Simulation summary

| Crystal | Space group | Theory | Total magnetic moment per atom [μ_B/atom] |
|---|---|---|---|
| Fe3Pt5 | C2/c | r2SCAN | 1.5 |